r2SCAN with HSE06 band edges run on ordered BeSe₀.₅S₀.₅ in #122, hydrogen interstitial (Hᵢ), in the growth that favours it most finished: defect formation energy ΔHD,q (q = +1, EF = EV) = 0.87 eV, defect formation energy ΔHD,q (q = 0, EF = EV) = 3.24 eV, defect formation energy ΔHD,q (q = -1, EF = EV) = 4.66 eV
r2SCAN with HSE06 band edges run on CsOH·2H2O in Pca21, interstitial Li, in the growth that favours it most (remark: further charges may be stable) finished: defect formation energy ΔHD,q (q = +1, EF = EV) = -2.29 eV, defect formation energy ΔHD,q (q = 0, EF = EV) = 2.53 eV
r2SCAN with HSE06 band edges run on BaMg5As4 in P-3m1, Li on Mg's site, site 1b at 0 0 0.5, in the growth that favours it most finished: defect formation energy ΔHD,q (q = 0, EF = EV) = 0.75 eV, defect formation energy ΔHD,q (q = -1, EF = EV) = 0.76 eV
r2SCAN with HSE06 band edges run on Sr3B6O11F2 in P21, interstitial O, in the growth that favours it most finished: defect formation energy ΔHD,q (q = +2, EF = EV) = 1.67 eV, defect formation energy ΔHD,q (q = +1, EF = EV) = 1.75 eV, defect formation energy ΔHD,q (q = 0, EF = EV) = 3.02 eV, defect formation energy ΔHD,q (q = -1, EF = EV) = 5.23 eV, defect formation energy ΔHD,q (q = -2, EF = EV) = 8.02 eV
r2SCAN with HSE06 band edges run on chalcopyrite CdGeP2 in I-42d, Al on Ge's site, in the growth that favours it most finished: defect formation energy ΔHD,q (q = 0, EF = EV) = 0.91 eV, defect formation energy ΔHD,q (q = -1, EF = EV) = 0.94 eV
r2SCAN with HSE06 band edges run on CaGa₂P₂ in #194, nitrogen-on-phosphorus substitution (N(P)), in the growth that favours it most finished: defect formation energy ΔHD,q (q = 0, EF = EV) = 1.23 eV, defect formation energy ΔHD,q (q = -1, EF = EV) = 1.94 eV, defect formation energy ΔHD,q (q = -2, EF = EV) = 2.77 eV
r2SCAN with HSE06 band edges run on Pb₂B₂O₅ in #1, chlorine-on-oxygen substitution (Cl(O)), site 1a at 0.9 0.43 0.41, in the growth that favours it most finished: defect formation energy ΔHD,q (q = +1, EF = EV) = -1.17 eV, defect formation energy ΔHD,q (q = -1, EF = EV) = 5.40 eV
r2SCAN with HSE06 band edges run on YSc2N3 in P-3m1, Zr on Sc's site, in the growth that favours it most (remark: further charges may be stable; Its formation energy is below zero at every Fermi level, so either the crystal takes up this defect in bulk, or a competing phase that would limit it isn't listed) finished: defect formation energy ΔHD,q (q = +1, EF = EV) = -1.46 eV, defect formation energy ΔHD,q (q = 0, EF = EV) = -0.54 eV